Computed values

Task: estimate the PBEsol+DMFT result for LaYFe2CGe2 (#8).
Answer: γ 9.765 mJ/(mol K²)

Task: estimate the DFT-r2SCAN result for Sr2Ag3In2 (#63).
Answer: energy above hull (E_hull) 39 meV per atom, E_coh 2.79 eV per atom, N(EF) 0.40 per eV per atom, Sommerfeld constant without mass enhancement 6.58 mJ/(mol K²) and density ρ 6.49 g cm⁻³

Q: What does PBEsol+DMFT give for RbVBr6 (#12) (on the lattice of RbVCl6)?
A: The γ is 2.504 mJ/(mol K²).

Q: What does DFT-r2SCAN give for Ta4FeP (#124)?
A: The entropy of lattice vibrations at 50 K is 18.6 J/(mol K), the entropy of lattice vibrations at 100 K is 66.0 J/(mol K), the entropy of lattice vibrations at 200 K is 144.6 J/(mol K), the entropy of lattice vibrations at 298 K is 198.6 J/(mol K), the entropy of lattice vibrations at 600 K is 299.4 J/(mol K) and the entropy of lattice vibrations at 1000 K is 375.0 J/(mol K).

Task: estimate the PBEsol+DMFT result for Ti2SnS5Se (#156).
Answer: γ 0.846 mJ/(mol K²)

Task: estimate the DFT-r2SCAN result for Ca2PdAu (#11).
Answer: energy above hull (E_hull) 0.0 meV per atom, E_coh 3.71 eV per atom, N(EF) 0.35 per eV per atom, Sommerfeld constant without mass enhancement 3.28 mJ/(mol K²), density ρ 6.57 g cm⁻³ and E_form (SOC) -0.786 eV per atom

Task: estimate the PBEsol+DMFT result for the (001) surface of Rh2Pt3 (I4/mmm) (9.7 Å film).
Answer: γ 28.560 mJ/(mol K²)

Q: What does DFT-r2SCAN give for PdAl2?
A: The volume change vs. the unreacted elements is 9.94 %, the energy of formation ΔEf is -184.5 kJ/mol, the energy above competing phases is 11.4 kJ/mol, the tensile modulus is 106 GPa, the bulk modulus (K) is 120 GPa and the polycrystalline shear modulus is 39 GPa.

Q: What does DFT-r2SCAN give for W3CrB3 (#63)?
A: The energy above hull (E_hull) is 26 meV per atom, the E_coh is 6.91 eV per atom, the N(EF) is 0.37 per eV per atom, the Sommerfeld constant without mass enhancement is 6.09 mJ/(mol K²), the density ρ is 14.4 g cm⁻³ and the E_form (SOC) is -0.331 eV per atom.

Task: estimate the r2SCAN, quasi-harmonic to first order, at constant pressure, with the electrons' part, if any result for CaFe2O4-type BaGd2O4.
Answer: constant-pressure heat capacity Cp at 300 K computed with the r2SCAN functional 154.0 J/(mol K)

Q: What does DFT-r2SCAN give for Y2NiSi3 (#191)?
A: The energy above hull (E_hull) is 0.0 meV per atom, the E_coh is 5.38 eV per atom, the N(EF) is 0.37 per eV per atom, the Sommerfeld constant without mass enhancement is 5.28 mJ/(mol K²) and the density ρ is 4.81 g cm⁻³.

Q: What does DFT-r2SCAN give for Pd5In2Bi (I4/mmm)?
A: The energy above hull (E_hull) is 100 meV per atom, the E_coh is 3.85 eV per atom, the N(EF) is 0.38 per eV per atom, the Sommerfeld constant without mass enhancement is 7.12 mJ/(mol K²), the density ρ is 11.49 g cm⁻³ and the E_form (SOC) is -0.371 eV per atom.

Task: estimate the DFT-r2SCAN result for UAsP (#129).
Answer: energy above hull (E_hull) 0.0 meV per atom, E_coh 4.87 eV per atom, N(EF) 0.38 per eV per atom, Sommerfeld constant without mass enhancement 2.70 mJ/(mol K²), density ρ 9.22 g cm⁻³ and E_form (SOC) -0.988 eV per atom

Q: What does DFT-r2SCAN give for La2Co3RuGe4 (#115)?
A: The energy above hull (E_hull) is 12 meV per atom, the E_coh is 4.96 eV per atom, the N(EF) is 0.56 per eV per atom, the Sommerfeld constant without mass enhancement is 13.2 mJ/(mol K²) and the density ρ is 7.96 g cm⁻³.

Q: What does PBEsol+DMFT give for Ag2TiGaO4 (#12)?
A: The γ is 10.752 mJ/(mol K²).

Task: estimate the r2SCAN+rVV10 result for IrBi4 (#166).
Answer: energy above hull (E_hull) 66 meV per atom, E_coh 3.53 eV per atom, N(EF) 0.23 per eV per atom, Sommerfeld constant without mass enhancement 2.75 mJ/(mol K²), density ρ 10.74 g cm⁻³ and E_form (SOC) 0.084 eV per atom